Crystal & Symmetry & Functional & Result \\
\hline
molybdenum phosphide (MoP$_2$) & Pa$\bar{3}$, No. 205 & DFT (PBEsol) & unit-cell volume 206.9 Å³; number of formula units Z 4 \\
InGa5N6 & Cm & GFN1-xTB (tight binding) & unit-cell volume 326.1 Å³; number of formula units Z 2 \\
Ca$_3$C$_3$Te & Cmcm, No. 63 & r²SCAN+rVV10 & unit-cell volume (Z = 4) 631.1 Å³ \\
perovskite RbMnF3 & Pm-3m & PBE+U & unit-cell volume 80.95 Å³; number of atoms in the cell 5 \\
sodium zinc bromide (Na$_2$ZnBr$_4$) & Pnma, No. 62 & r2SCAN meta-GGA & unit-cell volume (28 atoms) 824.8 Å³ \\
Ga3BP3Sb & Amm2 & PET-OMat-S (machine-learned potential) & unit-cell volume 324.3 Å³; number of formula units Z 2; volume per atom 20.27 Å³ \\
Si$_2$Se$_3$ & C2, No. 5 & r²SCAN+rVV10 & unit-cell volume (20 atoms) 525.8 Å³ \\
ZrSiC2 & P3m1 & DFT (PBEsol) & unit-cell volume (4 atoms) 52.70 Å³; volume per atom 13.18 Å³ \\
Ni2S & Cmcm & rVV10 & unit-cell volume (12 atoms) 177.0 Å³ \\
MgZn$_3$S$_2$Se$_2$ & Fmm2, No. 42 & DFT (PBEsol) & unit-cell volume (32 atoms) 691.0 Å³ \\
Sc$_3$Si$_4$Bi$_3$ & P2$_1$/c, No. 14 & r²SCAN+rVV10 & unit-cell volume 1827 Å³; number of formula units Z 8 \\
ZnTiTeO$_6$ & P312, No. 149 & r2SCAN meta-GGA & unit-cell volume (9 atoms) 100.2 Å³ \\
lead magnesium selenide (PbMgSe$_2$) & P4/mmm, No. 123 & r2SCAN meta-GGA & unit-cell volume (Z = 2) 187.0 Å³ \\
mercury zinc telluride (HgZnTe$_2$) & P3m1, No. 156 & PET-OMat-S (machine-learned potential) & unit-cell volume (4 atoms) 132.5 Å³; volume per atom 33.13 Å³ \\
U-Np-Co compound UNpCo$_2$ & P2$_1$3, No. 198 & r2SCAN meta-GGA & unit-cell volume (Z = 4) 245.1 Å³ \\
ThRuHg & Cmcm & r2SCAN meta-GGA & unit-cell volume 271.1 Å³; number of atoms in the cell 12; volume per atom 22.59 Å³ \\
hafnium titanium bismuth phosphide (HfTi$_3$Bi$_2$P$_2$) & P3m1, No. 156 & r²SCAN+rVV10 & unit-cell volume 154.2 Å³; number of atoms in the cell 8 \\
HgZnS2 & R3m & SevenNet-l3i5+D3(BJ) (machine-learned potential) & unit-cell volume (hexagonal axes) 543.0 Å³; number of atoms in the cell 24 \\
Hf4NbMoC2N4 & P1 & HSE06 hybrid DFT & unit-cell volume 135.6 Å³; number of atoms in the cell 12 \\
sodium antimonide (NaSb) & P2$_1$/c, No. 14 & PET-OMat-S (machine-learned potential) & unit-cell volume (Z = 8) 489.9 Å³ \\
hafnium gallium carbide (Hf$_2$GaC) & R$\bar{3}$m, No. 166 & PET-MAD-S 1.6 (machine-learned potential) & unit-cell volume (hexagonal axes, Z = 3) 194.5 Å³ \\
CdSb$_2$O$_6$ & P$\bar{3}$1m, No. 162 & DFT (PBE) & unit-cell volume 121.0 Å³; number of formula units Z 1 \\
cobalt nickel tin silicide (CoNiSnSi) & P4mm, No. 99 & DFT-LDA & unit-cell volume 53.02 Å³; number of formula units Z 1; volume per atom 13.25 Å³ \\
Ba$_4$SbTe$_2$Br & I4/mmm, No. 139 & DFT (PBEsol) & unit-cell volume 657.3 Å³; number of atoms in the cell 16 \\